r²SCAN+rVV10 gives R-3m PtCoO2(01-12) on P-3m1 Ta2C(01-11) an interface separation energy of 3.19 J m-2, a minimum interfacial distance of 2.00 angstrom and an interfacial contact potential of 0.422 eV.

HSE06 predicts that the (001) NaMo6Cl13 surface (P-1, No. 2) (terminated by Na over Cl, from the bulk band edges) has a conduction band minimum below the vacuum level of 2.82 eV.

r²SCAN predicts that langasite-type Ca3Al3Si2NbO14 has an a-axis length of 8.010 angstrom, a c-axis lattice parameter of 4.912 angstrom, a mass per unit volume of 3.494 g/cm^3, an average nearest-neighbor distance of 1.790 angstrom and an average distance from Al to its 4 nearest neighbors of 1.770 angstrom.

PET-MAD-S 1.6 (machine-learned potential) predicts that CaCd2ZnSe4 (R3m, No. 160) (remark: without LO-TO splitting) has a highest-frequency Γ mode without LO–TO splitting of 256 cm-1.

r²SCAN+rVV10 gives NpBrCl2 (Cc, No. 9) a calculated E_gap of 1.58 eV.

r²SCAN predicts that YbCmO4 (R-3m, No. 166) has an optical absorption per unit volume of a small spherical particle in water between 400 and 700 nm of 20 μm²/μm³ and an optical absorption per unit volume of a small spherical particle in water between 700 and 1350 nm of 17 μm²/μm³.

r²SCAN+rVV10 gives FrCuHfSe3 (P2_1/m, No. 11) a V_zz at the Fr nucleus of -22.6 ×10²¹ V/m², a η_Q(Fr) of 0.41, a V_zz at the Cu nucleus of 2.11 ×10²¹ V/m², a η_Q(Cu) of 0.04, an absolute value of the nuclear quadrupole coupling constant of copper of 11.2 MHz and a position of the highest-frequency peak in the copper NQR spectrum of 5.61 MHz.

r²SCAN predicts that NiPd2Pt (C2/m) has a maximum ρλ over the transport axes of 12.3 ×10⁻¹⁶ Ω m² and a spin polarization P of the electric current of 16 %.

r²SCAN+rVV10 predicts that Y5SbSe4 (Immm, No. 71) has a maximum ρλ over the transport axes of 18.7 ×10⁻¹⁶ Ω m².

r²SCAN+rVV10 predicts that a film of face-centered cubic Au(100) on trigonal SrZn2P2(0001) (remark: this method failed a lab check: work of separation) has an interface separation energy of 1.50 J m-2.

r²SCAN gives Cs2LiTlF6 (Fm-3m, No. 225) a mean atoms-in-molecules (AIM) basin volume for Cs of 30.2 Å³, a mean atoms-in-molecules (AIM) basin volume for Li of 3.6 Å³, a mean atoms-in-molecules (AIM) basin volume for Tl of 14.5 Å³ and a mean atoms-in-molecules (AIM) basin volume for F of 15.0 Å³.

r²SCAN+U gives CrF3 (R-3c, No. 167) a Cr 3d PDOS per atom integrated over occupied states of 3.8, a centroid of the occupied Cr 3d PDOS (E_VBM = 0) of -1.96 eV, a F 2p PDOS per atom integrated over occupied states of 5.6 and a centroid of the occupied F 2p PDOS (E_VBM = 0) of -3.66 eV.

r²SCAN gives Cs2PdH6 (Fm-3m, No. 225) (at 3 GPa) a low-frequency dielectric constant of 5.0.

r²SCAN gives HfV5Mo6 (Immm, No. 71) a Hf 5d PDOS per atom integrated over occupied states of 3.2, a centre of gravity of the occupied Hf 5d states with respect to the Fermi energy of -2.03 eV, a V 3d PDOS per atom integrated over occupied states of 3.8, a centre of gravity of the occupied V 3d states with respect to the Fermi energy of -1.54 eV, a Mo 4d PDOS per atom integrated over occupied states of 5.4 and a centre of gravity of the occupied Mo 4d states with respect to the Fermi energy of -2.03 eV.

r²SCAN+rVV10 gives NaTlMgI4 (P2_1/m, No. 11) a convex hull distance ΔE_hull of 60 meV/atom, a crystal binding energy relative to isolated atoms of 2.68 eV/atom, a mass per unit volume of 4.69 g/cm^3 and a SOC-corrected formation energy of -1.057 eV/atom.

r²SCAN+rVV10 gives Cs2RbRhO2 (Pnnm, No. 58) an E_f of -1.04 eV/atom.